DFT results

crystal  space group  theory  result
PbSi$_7$C$_2$Ge$_6$  No. 44  SG4  unit cell volume 580.2 Å³; number of atoms in the cell 32
Hf$_3$Ru$_4$N$_7$  No. 12  HSE06  unit cell volume 293.3 Å³; number of atoms in the cell 28
Sn  I4/mmm  r2SCAN  unit cell volume (8 atoms) 299.7 Å³
K$_4$ZnBiSb  No. 160  PBEsol  unit cell volume (hexagonal axes) 894.6 Å³; number of atoms in the cell 21
Li2ZnSiSeSTe2  P1  PBEsol  unit cell volume (8 atoms) 190.7 Å³; volume per atom 23.84 Å³
Y2Zn3  Cmcm  r2SCAN  unit cell volume 428.6 Å³; number of formula units Z 4
Ca$_2$SnSb$_2$  No. 12  PET-MAD-S 1.6 (machine-learned potential)  unit cell volume (Z = 2) 294.9 Å³; volume per atom 29.49 Å³
KCo(HCO$_2$)$_3$  No. 15  r2SCAN+U  unit cell volume 656.3 Å³; number of formula units Z 4
Sc2Nb2Al3  P6/mmm  r2SCAN  unit cell volume (Z = 1) 127.0 Å³
LuYNi$_2$In  No. 38  PBEsol  unit cell volume 191.3 Å³; number of formula units Z 2; volume per atom 19.13 Å³
NaPF$_6$  No. 148  r2SCAN+rVV10  unit cell volume (hexagonal axes, Z = 18) 2173 Å³
Cs$_2$Rb$_3$TlBr$_6$  No. 12  r2SCAN+rVV10  unit cell volume (Z = 2) 999.4 Å³
W$_2$Mo$_2$STe$_7$  No. 156  rev-vdW-DF2  unit cell volume 292.3 Å³; number of formula units Z 1
ThSi$_2$  No. 191  r2SCAN+rVV10  unit cell volume 60.81 Å³; number of atoms in the cell 3
La$_3$GaSe$_6$  No. 36  r2SCAN  unit cell volume (40 atoms) 1188 Å³
V4W5Mo2  C2/m  r2SCAN  unit cell volume (Z = 2) 327.1 Å³; volume per atom 14.87 Å³